DFT results

At the r²SCAN+rVV10 with HSE06 band edges level, Cmcm ZrSi2(021) on Fddd Sc2S3(001), fit 2 (remark: this method failed a lab check: a barrier's change between two metals on one substrate) shows an electron barrier of 0.218 eV and a hole barrier of 1.71 eV.
At the r²SCAN+rVV10 with HSE06 band edges level, I4/mmm ZrAl3(001) on F-43m CdS(110) (remark: this method failed a lab check: a barrier's change between two metals on one substrate) shows an electron barrier of -0.0376 eV and a hole barrier of 2.15 eV.
According to r²SCAN+rVV10 with HSE06 band edges, P63/mmc CrSb(10-10) on I41/a SrZnF4(101) (remark: this method failed a lab check: a barrier's change between two metals on one substrate) has an electron barrier of 2.78 eV and a hole barrier of 4.88 eV.
According to r²SCAN with HSE06 band edges, Hf2Si on Si(110), with segregated Sb (remark: this method failed its lab check) has an electron barrier of 0.27 eV and a hole barrier of 0.85 eV.
According to r²SCAN+rVV10 with HSE06 band edges, Cu(111) on LiF(110) (rock salt structure) has an electron barrier of 5.95 eV.
At the HSE06 level, gallium replacing silicon at the interface between CoSi2(110) and Si(110) (1.59×10¹⁴ per cm²) (remark: an idealized interface; the same calculation in r2SCAN failed its lab check) shows an electron barrier of 0.62 eV and a hole barrier of 0.53 eV.
At the r²SCAN+rVV10 with HSE06 band edges level, R-3c Ti2O3(01-12) on Pmc21 AlGaN2(100) [wurtzite (11-20)] (remark: this method failed a lab check: a barrier's change between two metals on one substrate) shows an electron barrier of 1.17 eV and a hole barrier of 3.21 eV.
At the r²SCAN+rVV10 with HSE06 band edges level, Fm-3m Pt(111) on P6/mmm Li3N(11-20), fit 3 (remark: this method failed a lab check: a barrier's change between two metals on one substrate) shows an electron barrier of 1.15 eV and a hole barrier of 0.853 eV.
At the r²SCAN+rVV10 with HSE06 band edges level, P63/mmc Ti2AlN(0001) on P42/mnm SnO2(100) (remark: this method failed a lab check: a barrier's change between two metals on one substrate) shows an electron barrier of -0.531 eV and a hole barrier of 3.38 eV.
At the r²SCAN+rVV10 with HSE06 band edges level, Pa-3 PdSb2(100) on P4/nmm LaOCl(001) (remark: this method failed a lab check: a barrier's change between two metals on one substrate) shows an electron barrier of 2.22 eV and a hole barrier of 3.38 eV.
At the r²SCAN+rVV10 with HSE06 band edges level, C2/m CuAl(001) on F-43m CdS(110) (remark: this method failed a lab check: a barrier's change between two metals on one substrate) shows an electron barrier of 0.09 eV and a hole barrier of 2.03 eV.
At the r²SCAN with HSE06 band edges level, Sc3RuC4 on AlP(001) (remark: this method failed its lab check) shows an electron barrier of 0.30 eV and a hole barrier of 1.96 eV.
At the r²SCAN with HSE06 band edges level, ScNi2 in contact with F-terminated diamond(001) (remark: this method failed its lab check) shows an electron barrier of 0.34 eV and a hole barrier of 4.96 eV.
At the r²SCAN+rVV10 with HSE06 band edges level, monolayer PdSe2 on Ga(010) (remark: the sheet didn't stay whole; this method failed a lab check: a barrier's change between two contacts, against spectra) shows an electron barrier of 0.858 eV and a hole barrier of 1.39 eV.
At the r²SCAN+rVV10 with HSE06 band edges level, P63/mmc Ru(0001) on F-43m YPtSb(110) (remark: this method failed a lab check: a barrier's change between two metals on one substrate) shows an electron barrier of 0.68 eV and a hole barrier of -0.03 eV.
According to r²SCAN with HSE06 band edges, Ta2B in contact with InAlAs2(001) (remark: this method failed its lab check) has an electron barrier of 0.52 eV and a hole barrier of 0.84 eV.
According to r²SCAN with HSE06 band edges, TiIr3 in contact with ZnS(110) (remark: this method failed its lab check) has an electron barrier of 1.45 eV and a hole barrier of 1.91 eV.
According to r²SCAN+rVV10 with HSE06 band edges, C2/m Hf2Te(001) on R3m InSe(0001) (remark: this method failed a lab check: a barrier's change between two metals on one substrate) has an electron barrier of 0.12 eV and a hole barrier of 1.01 eV.
According to r²SCAN with HSE06 band edges, Gd in contact with CdSe(0001) (remark: this method failed a lab check: a barrier's change between two contacts on one III–V crystal; this method failed a lab check: a barrier's change between two nitrides or other such compounds on Si or Ge; 4f levels left out) has an electron barrier of -0.07 eV and a hole barrier of 1.48 eV.
According to r²SCAN+rVV10 with HSE06 band edges, Pmmn Ag3Sn(100) on F-43m InP(110) (remark: this method failed a lab check: a barrier's change between two metals on one substrate) has an electron barrier of 0.43 eV and a hole barrier of 0.95 eV.
At the r²SCAN+rVV10 with HSE06 band edges level, P-6m2 WN(0001) on P21 HfZrO4(102) [ferroelectric hafnia (210)] (remark: this method failed a lab check: a barrier's change between two metals on one substrate) shows an electron barrier of 1.91 eV and a hole barrier of 3.81 eV.
At the r²SCAN+rVV10 with HSE06 band edges level, P63/mmc Ti2AlN(0001) on Aem2 Bi2TeO5(100) (remark: this method failed a lab check: a barrier's change between two metals on one substrate) shows an electron barrier of 1.68 eV and a hole barrier of 1.41 eV.
At the r²SCAN+rVV10 with HSE06 band edges level, I4/mcm W2B(001) on P-4m2 Ga2AsP(001) [zincblende (100)] (remark: this method failed a lab check: a barrier's change between two metals on one substrate) shows an electron barrier of 1.11 eV and a hole barrier of 0.65 eV.
According to r²SCAN+rVV10 with HSE06 band edges, Pm-3m LaZn(100) on Pnma NdScO3(101) (remark: this method failed a lab check: a barrier's change between two metals on one substrate; 4f levels left out) has an electron barrier of 1.42 eV and a hole barrier of 4.70 eV.